Computed values

1. LaNi$_{2}$Al$_{3}$ [Cmcm, No. 63]: r²SCAN mass per unit volume 5.54 g cm⁻³, decomposition energy (negative if stable) -22 meV/atom, E$_{coh}$ per atom 4.66 eV/atom, D(E$_{F}$) 0.42 per eV per atom
2. zinc-blende cadmium selenide: revPBE+D3(BJ) G$_{VRH}$ 12.81 GPa, Hill Young's modulus E$_{H}$ 35.51 GPa, elastic stiffness constant C$_{11}$ 60.85 GPa, elastic stiffness constant C$_{12}$ 47.62 GPa, elastic stiffness constant C$_{44}$ 19.90 GPa, VRH Poisson's ratio 0.386; vs measured: CdSe (F-43m): Young's modulus 53 GPa (film, on GaSb (211)B substrate, nanoindentation); CdSe (P63mc): shear modulus 15.3 GPa, Poisson's ratio 0.37
3. TiCoH$_{3}$ [Cmcm, No. 63]: GGA-PBEsol mass per unit volume 5.55 g cm⁻³, D(E$_{F}$) 0.54 per eV per atom
4. Ir2ZrGa [P63/mmc]: GGA-PBE mass per unit volume 13.25 g cm⁻³, decomposition energy (negative if stable) 62 meV/atom, E$_{coh}$ per atom 6.55 eV/atom, D(E$_{F}$) 0.53 per eV per atom
5. iron oxyhydroxide (FeO(OH)) [Pca2$_{1}$, No. 29]: r²SCAN+U shear modulus 95 GPa, E-modulus 240 GPa
6. Ba2PtTe2 [Ibam]: GGA-PBE calculated E$_{g}$^dir 0.43 eV
7. 3C-SiC:OV⁰ [cap: 2 × Ge, strain (%): (−0.5, −0.5, −1.5)]: r²SCAN with broken-symmetry determinants energy of the spin-zero state above the triplet 0.17 eV
8. PtCu$_{3}$ [Pm$\bar{3}$m, No. 221], 1.5 GPa: GGA-PBEsol average volume per atom 12.3 A^3/atom
9. HoRuSi [Pnma]: r²SCAN mass per unit volume 9.27 g cm⁻³, decomposition energy (negative if stable) -20 meV/atom, D(E$_{F}$) 0.75 per eV per atom
10. NaZnP [F$\bar{4}$3m, No. 216]: GGA-PBEsol directionally averaged hole effective mass (harmonic mean) 0.145 m_0, G$_{VRH}$ 19.78 GPa, Hill Young's modulus E$_{H}$ 53.02 GPa, elastic stiffness constant C$_{11}$ 111.3 GPa, elastic stiffness constant C$_{12}$ 27.19 GPa
11. Pd$_{8}$Au [I4/mmm, No. 139]: r²SCAN mass per unit volume 12.70 g cm⁻³, decomposition energy (negative if stable) 7 meV/atom, E$_{coh}$ per atom 4.04 eV/atom, D(E$_{F}$) 1.53 per eV per atom
12. W$_{2}$Mo$_{5}$(0001) slab [R$\bar{3}$m, No. 166], 12.7 Å thin film: GGA-PBEsol calculated bandgap energy 0.00 eV
13. α-manganese sulfide: HSE06+D3 calculated bandgap energy 2.75 eV
14. Pb$_{2}$S$_{5}$O$_{6}$(SO$_{4}$) [P1, No. 1]: GGA-PBE E$_{f}$ -1.09 eV/atom
15. TiPtSi [F-43m]: r²SCAN net magnetization 0.00 μB/atom
16. Er7Ir2Po2 [Imm2]: r²SCAN mass per unit volume 11.10 g cm⁻³, decomposition energy (negative if stable) -19 meV/atom, D(E$_{F}$) 0.61 per eV per atom